Compound; Space group; Functional; Result
intermetallic HfNi4Ga3; P4/mmm, tetragonal; r2SCAN; "quadrupole coupling size (Ni) 3.41 MHz; highest NQR line (Ni) 1.81 MHz"
SrRu4Ge6 (strontium ruthenium germanide); I-42m, tetragonal; r2SCAN; "quadrupole coupling size (Ru) 65.0 MHz; highest NQR line (Ru) 18.6 MHz"
LaTe2O5Br; I4/mmm, tetragonal; r2SCAN+rVV10; "quadrupole coupling size (Br) 48.1 MHz; highest NQR line (Br) 24.8 MHz"
Zn4CsSbO7; P63mc, hexagonal; r2SCAN; "quadrupole coupling size (Sb) 7.56 MHz; highest NQR line (Sb) 2.27 MHz"
Cs3KMg2F9 (cesium potassium magnesium fluoride); P-3m1, trigonal; r2SCAN; "quadrupole coupling size (Mg) 0.896 MHz; highest NQR line (Mg) 0.269 MHz"
Tl3SrNi2F9 (thallium strontium nickel fluoride); P-3m1, trigonal; r2SCAN+U; "quadrupole coupling size (Ni) 0.626 MHz; highest NQR line (Ni) 0.313 MHz"
TiV3N4; Pm-3m; r2SCAN; "quadrupole coupling size (V) 1.71 MHz; highest NQR line (V) 0.330 MHz"
BaCaSn2; Cmcm; r2SCAN; "quadrupole coupling size (Ca) 0.890 MHz; highest NQR line (Ca) 0.189 MHz; field gradient Vzz (Sn) -19.1 ×10²¹ V/m²; field gradient's asymmetry (Sn) 0.64"
Ti2ZnIn; I4/mmm; r2SCAN; "quadrupole coupling size (Zn) 17.4 MHz; highest NQR line (Zn) 5.22 MHz; field gradient Vzz (In) -14.3 ×10²¹ V/m²; field gradient's asymmetry (In) 0.00; quadrupole coupling size (In) 268 MHz; highest NQR line (In) 44.6 MHz"
NiAsO4·H2O; C2/c, monoclinic; r2SCAN+U; "quadrupole coupling size (H) 0.200 MHz; highest NQR line (H) 0.154 MHz; field gradient Vzz (As) -2.35 ×10²¹ V/m²; field gradient's asymmetry (As) 0.10; quadrupole coupling size (As) 17.7 MHz; highest NQR line (As) 8.84 MHz"
Sr2BN2H; Pnma, orthorhombic; r2SCAN; "quadrupole coupling size (H) 0.0038 MHz; highest NQR line (H) 0.0036 MHz"
In3O3N; R-3m; r2SCAN; "quadrupole coupling size (N) 1.40 MHz; highest NQR line (N) 1.05 MHz"